Simulation summary

Q: What does PET-MAD-S 1.6 (machine-learned potential) give for Rh6Mg4InGa (I4/mmm)?
A: The unit cell volume is 354.9 Å³ and the number of formula units Z is 2.

Q: What does DFT (PBEsol) give for Mg3GeSe4 (I-42m)?
A: The unit cell volume is 437.2 Å³ and the number of formula units Z is 2.